{"compound": "HgZnAs4", "space_group": "No. 76", "system": "(112) face", "method": "r²SCAN+rVV10", "remark": "may be polar", "surface energy [J/m2]": 0.62}
{"compound": "Pd2SnGe", "space_group": "No. 31", "method": "HSE06", "theoretical band gap [eV]": 0.00}
{"compound": "Mg2P2Se6", "space_group": "R-3", "method": "r2SCAN", "electronic permittivity by r2SCAN": 6.39}
{"compound": "BaCaMgTe3", "space_group": "No. 160", "method": "evGW0 from r²SCAN", "least direct gap by evGW0 [eV]": 3.01}
{"compound": "VFeRhPt", "space_group": "No. 47", "method": "PBEsol", "remark": "doubtful", "lattice constant a [Å]": 3.686, "lattice constant b [Å]": 3.741, "lattice constant c [Å]": 3.809, "density [g/cm³]": 12.80, "mean distance to the nearest neighbour [Å]": 2.626, "shortest distance from V to its first shell of neighbours [Å]": 2.626}
{"compound": "ScMgAg", "space_group": "No. 189", "method": "r2SCAN", "states at the Fermi level [per eV per atom]": 0.84}
{"compound": "Sr3Au6Sn2Si", "space_group": "No. 164", "method": "r2SCAN", "permittivity at 633 nm (ε1)": -2.1, "permittivity at 633 nm (ε2)": 15}
{"compound": "Dion–Jacobson CsBa2Ta3O10", "system": "Ba vacancy (VBa), at the allowed chemical potentials that minimize its formation energy", "method": "r²SCAN with HSE06 band edges", "formation energy with Fermi level in mid gap [eV]": 2.14}